Calculated properties

crystal & symmetry & system & theory & remark & electron band mass [m0] \\
\hline
orthorhombic O$_{3}$Sb$_{2}$ & Pccn, orthorhombic & - & r2SCAN & - & 0.58 \\
Al$_{7}$N$_{8}$Y & Cm, monoclinic & - & r2SCAN & - & 0.31 \\
AcMo$_{2}$O$_{8}$Sr & I$\bar{4}$m2, tetragonal & - & r2SCAN+U & - & 6.40 \\
ClN$_{3}$Pb & P2$_{1}$/m, monoclinic & - & LAK & - & 0.70 \\
PbCePa2O8 & I-4m2 & - & r2SCAN & - & 13.00 \\
HoO$_{6}$SbSr$_{2}$ & P2$_{1}$/c, monoclinic & - & r2SCAN & - & 0.43 \\
O$_{6}$Rb$_{2}$Sr$_{2}$Te & C2/m, monoclinic & - & r2SCAN & - & 0.50 \\
C$_{3}$H$_{9}$ClSi & P2$_{1}$/m, monoclinic & under 4 GPa & r2SCAN+D3(BJ) & - & 1.12 \\
CdI$_{8}$Mn$_{3}$ & R$\bar{3}$m, rhombohedral & - & r2SCAN+U+rVV10 & - & 0.41 \\
AgLuSe$_{3}$Sr & C2/m, monoclinic & - & r2SCAN & - & 0.40 \\
NaTl2In3Cl6 & C2/m & - & r2SCAN+rVV10 & - & 0.46 \\
Li$_{4}$N$_{3}$Ta & Ibca, orthorhombic & - & r2SCAN & - & 1.10 \\
ordered Ba$_{0.25}$Sr$_{0.75}$O$_{2}$ & Pmm2, orthorhombic & - & AM05 & - & 1.83 \\
C8H7NO3S & P21/m & - & r2SCAN+rVV10 & - & 7.00 \\
Ag$_{2}$GeSeTe$_{2}$ & Cmc2$_{1}$, orthorhombic & - & r2SCAN+rVV10 & - & 0.09 \\
BO$_{4}$Ta & F$\bar{4}$3m, cubic & - & LDA+U & doubtful & 5.86 \\